Simulation summary

With r2SCAN, we obtain for Ti2Mn3Fe (space group No. 166) a d(log moment)/d(log volume) of 1.98 and a bulk modulus of 142 GPa.

With r2SCAN, we obtain for TaNbFe2B2 (space group No. 38) a d(log moment)/d(log volume) of 1.11 and a bulk modulus of 231 GPa.

Calculations on Y2FeAgC (space group No. 123) with r2SCAN yield a d(log moment)/d(log volume) of 1.13 and a bulk modulus of 98.2 GPa.

Calculations on Sc4MgCo (space group No. 216) with r2SCAN yield a d(log moment)/d(log volume) of 6.24 and a bulk modulus of 64.2 GPa.